- LiBiO3 [R3]: SevenNet-l3i5 (machine-learned potential) volume of the unit cell (hexagonal axes) 792.7 Å³, number of atoms in the cell 60
- monoclinic HfO2 [P21/c]: PBE volume of the unit cell 142.0 Å³, number of formula units Z 4